First-principles data

monoclinic MgK₂Br₆ (C2/m) | r2SCAN+rVV10 | unscreened plasma energy of the conduction electrons: 3.51 eV | minimum unscreened plasma energy over polarizations: 0.04 eV | lowest plasmon energy ħω_pl: 3.69 eV | interband transition threshold: 7.28 eV | photon-energy span of the clear window above the plasmon: 3.59 eV | LSPR quality factor −ε′/ε″ (λ = 633 nm): 0.90
orthorhombic Zn₃Ag₄Y₂ (Fmmm) | r2SCAN | unscreened plasma energy of the conduction electrons: 4.85 eV | minimum unscreened plasma energy over polarizations: 4.61 eV | lowest plasmon energy ħω_pl: 11.44 eV | LSPR quality factor −ε′/ε″ (λ = 633 nm): 0.76 | percentage of solar radiation absorbed by an opaque slab: 35 % | daylight transmission at 10 nm thickness: 37 %
tetragonal Pd₄RuTi₅ (P4/mmm) | r2SCAN | unscreened plasma energy of the conduction electrons: 3.77 eV | minimum unscreened plasma energy over polarizations: 1.98 eV | lowest plasmon energy ħω_pl: 11.12 eV | percentage of solar radiation absorbed by an opaque slab: 41 % | daylight transmission at 10 nm thickness: 28 % | width of the hyperbolic frequency range: 0.00 eV
orthorhombic WNb₂Si₆ (C222) | r2SCAN | unscreened plasma energy of the conduction electrons: 2.82 eV | minimum unscreened plasma energy over polarizations: 2.24 eV | lowest plasmon energy ħω_pl: 21.05 eV | percentage of solar radiation absorbed by an opaque slab: 51 % | daylight transmission at 10 nm thickness: 16 % | width of the hyperbolic frequency range: 0.00 eV